DFT-HSE06 predicts that interstitial H in β-Ga2Se3 (space group Cc) has a charge-state transition level (-/+) referenced to the VBM of 1.62 eV and a charge-state transition level (-/+) under the CBM of 0.49 eV.
DFT-r2SCAN gives hexagonal In2GaAlO6 (space group P-6m2, no. 187) (+0.8% biaxial strain in the (0001) plane) (remark: without LO-TO splitting) a highest-frequency Γ mode without LO–TO splitting of 748 1/cm.
DFT-r2SCAN gives Hf2NiPdCu2In2 (space group P-4m2) an unsigned quadrupole coupling constant (QCC) of Ni of 0.333 MHz, a highest zero-field quadrupole resonance frequency of the Ni nuclei of 0.167 MHz, an EFG tensor eigenvalue V_zz for Pd of -0.18 ×10²¹ V/m², an EFG asymmetry parameter η at the Pd site of 0.00, an unsigned quadrupole coupling constant (QCC) of Pd of 2.81 MHz and a highest zero-field quadrupole resonance frequency of the Pd nuclei of 0.843 MHz.
WC predicts that tetragonal Mg2ScSn (space group P4/mmm, no. 123) (at 4 GPa) has a DOS within ~0.2 eV of E_F of 0.368 states/eV per atom and a Fermi velocity averaged over the Fermi surface of 6.398 10⁵ m/s.